First-principles data

Formula, Space group, Method, Remark, Calculated onset–gap separation (E_onset − E_gap) [eV], Direct optical absorption onset E_onset at 10 μm⁻¹ [eV], Coefficient of direct absorption for 589 nm light [per μm], Ideal solar cell efficiency for a 0.5 μm thick absorber with direct absorption only [%]
MgPuBr6, "P-31m, #162", r²SCAN+rVV10 shifted to the HSE06 gap, -, 0.11, 3.14, 1.2, 17.5
V6O11F, "Pm, #6", r²SCAN+U shifted to the HSE06 gap, -, 0.26, 1.43, 32, 25.2
Fe2HfSnO6, "P1, #1", r²SCAN+U shifted to the HSE06 gap, -, 0.78, 4.93, 0.00, 2.2
Tl3PmY2S6, "C2/m, #12", r²SCAN+rVV10 shifted to the HSE06 gap, 4f levels left out, 0.97, 3.69, 0.00, 2.1